DFT results

formula & symmetry & method & result \\
\hline
PtAuCuIn & I-4m2 & PBEsol & conventional cell volume 126.0 Å³; number of atoms in the cell 8 \\
CsScTe5Zn3 & R3m & r2SCAN & volume of the unit cell (hexagonal axes) 950.7 Å³; number of formula units Z 3 \\
As4GeSiZn2 & C2 & r²SCAN+rVV10 & volume of the unit cell 695.7 Å³; number of formula units Z 4 \\
Cr3F7 & C2/m & r²SCAN+U & cell volume V (40 atoms) 518.0 Å³ \\
KLiNa2O6Rh2 & C2/m & r2SCAN & unit-cell volume 270.5 Å³; number of formula units Z 2; volume per atom 11.27 Å³ \\
barium digermanide & Pnma & r²SCAN+rVV10 & cell volume 718.6 Å³; number of atoms in the cell 24 \\
LaSb2Se2Y3 & Pm & PET-OMat-S (machine-learned potential) & volume of the unit cell (Z = 1) 224.9 Å³ \\
niobium digermanide & Fddd & PBE & unit cell volume 396.1 Å³; number of atoms in the cell 24; volume per atom 16.50 Å³ \\
PtPdAl2 & Fm-3m & LDA & conventional cell volume 222.2 Å³; number of formula units Z 4 \\
ordered Cs1.5Rb0.5MgCl4 & P-3m1 & r²SCAN+rVV10 & unit cell volume (14 atoms) 485.8 Å³; volume per atom 34.70 Å³ \\
CsSc16Te20 & C2/m & r²SCAN+rVV10 & cell volume V (Z = 2) 2100 Å³ \\
γ-In2S3 & P-3m1 & LDA & unit-cell volume (Z = 1) 108.6 Å³ \\